DFT results

rhombohedral CrCl3
functional: HSE06 hybrid DFT
ε∞: 3.72
refractive index: 1.93
n_max − n_min: 0.232
below-bandgap Fresnel reflectance: 0.101
optical polarizability: 10.1 Å³ per formula unit
experiment: CrCl3 (C2/m): refractive index = 2 (at 589 nm, only one index listed)

Sn3GaIr [C2/m, #12]
functional: r2SCAN meta-GGA
elastic constant C44: 32.7 GPa
elastic constant C55: 47.7 GPa
elastic constant C66: 29.0 GPa
elastic constant C15: 4.1 GPa
elastic constant C25: 0.1 GPa
elastic constant C35: -4.2 GPa